When ZnAs2 (zinc diarsenide) (space group P2_1/c) is calculated with hybrid DFT (HSE06), the unit-cell volume (24 atoms) is 567.6 Å³. When PtTeS (space group P63/mmc) is calculated with r2SCAN+rVV10, the unit-cell volume is 304.8 Å³, the number of atoms in the cell is 12 and the volume per atom is 25.40 Å³. We ran r2SCAN+rVV10 on La3TiSb5 (space group P63/mcm) and found that its unit-cell volume (Z = 2) is 497.5 Å³. When Zr5B4Cl (space group P3m1) is calculated with DFT-PBE, the unit-cell volume (Z = 2) is 312.8 Å³. We ran r2SCAN+rVV10 on C14H18O10S2 (space group P-1) and found that its unit-cell volume is 431.2 Å³ and its number of formula units Z is 1. When MnPd6Sb2 (manganese palladium antimonide) (space group C2/m) is calculated with DFT (r2SCAN), the unit-cell volume is 293.6 Å³, the number of atoms in the cell is 18 and the volume per atom is 16.31 Å³. We ran r2SCAN+SOC on BaAuZn2Sn (space group I4mm) and found that its unit-cell volume is 240.0 Å³ and its number of atoms in the cell is 10. When Lu2S3 (space group C2/c) is calculated with r2SCAN+D3(BJ), the unit-cell volume (20 atoms) is 469.1 Å³ and the volume per atom is 23.45 Å³. When Mn2OF3 (space group Imma) is calculated with r2SCAN+U, the unit-cell volume is 286.6 Å³ and the number of atoms in the cell is 24. We ran DFT (r2SCAN) on FeRh4In3 intermetallic (space group P4/mmm) and found that its unit-cell volume (Z = 1) is 125.5 Å³. When CdCoNiPb intermetallic (space group F-43m) is calculated with DFT (r2SCAN), the unit-cell volume (16 atoms) is 261.2 Å³. We ran PET-OMat-S (machine-learned potential) on AgGaSe2 (silver gallium selenide) (space group P3m1) and found that its unit-cell volume is 90.89 Å³ and its number of formula units Z is 1. When YIn2N3 (space group P-3m1) is calculated with PET-MAD-S 1.6 (machine-learned potential), the unit-cell volume (Z = 1) is 79.01 Å³. When ZrTaNbRu3 intermetallic (space group P4mm) is calculated with MACE-MPA-0 (machine-learned potential), the unit-cell volume (Z = 1) is 100.4 Å³. When CdCoSe2 (cadmium cobalt selenide) (space group R3m) is calculated with PET-OMat-S (machine-learned potential), the unit-cell volume (hexagonal axes) is 303.9 Å³ and the number of formula units Z is 3. When Sc2CuGa8 intermetallic (space group P4/mmm) is calculated with DFT (r2SCAN), the unit-cell volume is 184.0 Å³, the number of atoms in the cell is 11 and the volume per atom is 16.73 Å³. We ran DFT (r2SCAN) on Sc3GaH12 (scandium gallium hydride) (space group R-3m) and found that its unit-cell volume (hexagonal axes) is 771.5 Å³, its number of atoms in the cell is 48 and its volume per atom is 16.07 Å³. We ran PET-OMat-S (machine-learned potential) on GdYPt2Pb2 (space group R3m) and found that its unit-cell volume (hexagonal axes, 18 atoms) is 466.6 Å³. When ScAg3Al2 intermetallic (space group P6_3/mmc) is calculated with DFT (r2SCAN), the unit-cell volume is 210.4 Å³ and the number of atoms in the cell is 12. When PbSnSTe (space group P2_1/m) is calculated with DFT-PBEsol, the unit-cell volume (8 atoms) is 224.4 Å³ and the volume per atom is 28.06 Å³. We ran DFT (r2SCAN) on Ca4AsCl5 (space group P-3m1) and found that its unit-cell volume is 1142 Å³ and its number of atoms in the cell is 40. When ZrNb5N6 (space group P-6m2) is calculated with DFT-PBEsol, the unit-cell volume is 126.8 Å³ and the number of atoms in the cell is 12. We ran DFT-PBE on rutile magnesium fluoride and found that its unit-cell volume (6 atoms) is 70.01 Å³. When CsCaCO3F (space group P-6m2) is calculated with DFT-PBEsol, the unit-cell volume is 111.0 Å³ and the number of atoms in the cell is 7. We ran DFT (r2SCAN) on CsRbReO4 (cesium rubidium rhenium oxide) (space group I-4) and found that its unit-cell volume (14 atoms) is 409.2 Å³ and its volume per atom is 29.23 Å³. When Zr2InC (zirconium indium carbide) (space group R-3m) is calculated with DFT (r2SCAN), the unit-cell volume (hexagonal axes, Z = 3) is 220.3 Å³. We ran r2SCAN+D3(BJ) on BiSbTe3 (space group C2/m) and found that its unit-cell volume (20 atoms) is 678.5 Å³ and its volume per atom is 33.93 Å³. When CrFeB8 (chromium iron boride) (space group P2/m) is calculated with DFT-PBEsol, the unit-cell volume (10 atoms) is 71.47 Å³. We ran DFT (r2SCAN) on Pd6CuSn intermetallic (space group P4/mmm) and found that its unit-cell volume (Z = 1) is 120.8 Å³. We ran DFT (r2SCAN) on Ag3SiO4 (space group P4/nmm) and found that its unit-cell volume (Z = 2) is 216.2 Å³. We ran vdW-DF3-opt2 on BN (boron nitride) (space group P-6m2) and found that its unit-cell volume (4 atoms) is 35.20 Å³ and its volume per atom is 8.799 Å³. We ran SevenNet-l3i5 (machine-learned potential) on YTiPO (space group P4/nmm) and found that its unit-cell volume (Z = 2) is 139.0 Å³.